First-principles data

With r²SCAN, we obtain for AgSe (No. 216) (wavelength: 633, thickness: 10) a lowest plasma energy ħω_p over all polarisations of 5.15 eV, an intermediate-to-maximum principal plasma frequency ratio of 1, a transparency bandwidth above the lowest plasmon energy of 0.96 eV, a spectral reflectance at 633 nm of 81 %, a LSPR quality factor −ε′/ε″ (λ = 633 nm) of 3.47 and a lightness L* of 88. Calculations on Ca3Sc4O8 (No. 63) with r²SCAN yield a lowest plasma energy ħω_p over all polarisations of 0.48 eV, an intermediate-to-maximum principal plasma frequency ratio of 0.65, a solar absorptance α_s (flat surface) of 55 %, a light transmittance τ_v of a layer of thickness 10 nm under daylight illumination of 93 %, a LSPR quality factor −ε′/ε″ (λ = 633 nm) of 0.79 and a spectral reflectance at 633 nm of 41 %. With r²SCAN, we obtain for NaCu2Te2 (P-3m1) a lowest plasma energy ħω_p over all polarisations of 0.84 eV, an intermediate-to-maximum principal plasma frequency ratio of 1, a solar absorptance α_s (flat surface) of 62 %, a light transmittance τ_v of a layer of thickness 10 nm under daylight illumination of 84 %, a LSPR quality factor −ε′/ε″ (λ = 633 nm) of 0.00 and a spectral reflectance at 633 nm of 34 %. With r²SCAN, we obtain for K2MgSb (P4/nmm) a lowest plasma energy ħω_p over all polarisations of 0.03 eV, an intermediate-to-maximum principal plasma frequency ratio of 1, a solar absorptance α_s (flat surface) of 71 %, a light transmittance τ_v of a layer of thickness 200 nm under daylight illumination of 21 %, a LSPR quality factor −ε′/ε″ (λ = 555 nm) of 0.00 and a spectral reflectance at 555 nm of 16 %. With r²SCAN, we obtain for Ti2O2N (No. 71) a lowest plasma energy ħω_p over all polarisations of 0.75 eV, an intermediate-to-maximum principal plasma frequency ratio of 0.29, a solar absorptance α_s (flat surface) of 66 %, a LSPR quality factor −ε′/ε″ (λ = 555 nm) of 0.00 and a spectral reflectance at 555 nm of 22 %. Calculations on KLi2Ba3Ag2Po2Te6 (No. 35) with r2SCAN+rVV10 yield a lowest plasma energy ħω_p over all polarisations of 0.04 eV, an intermediate-to-maximum principal plasma frequency ratio of 0.98, a solar absorptance α_s (flat surface) of 51 %, a light transmittance τ_v of a layer of thickness 10 nm under daylight illumination of 86 %, a LSPR quality factor −ε′/ε″ (λ = 633 nm) of 0.00 and a spectral reflectance at 633 nm of 44 %. With r²SCAN, we obtain for Tm6Ni2Sn (No. 71) (wavelength: 430, thickness: 10) a lowest plasma energy ħω_p over all polarisations of 1.55 eV, an intermediate-to-maximum principal plasma frequency ratio of 0.97, a spectral reflectance at 430 nm of 49 %, a LSPR quality factor −ε′/ε″ (λ = 430 nm) of 0.10, a lightness L* of 77 and a red–green coordinate a* of 1.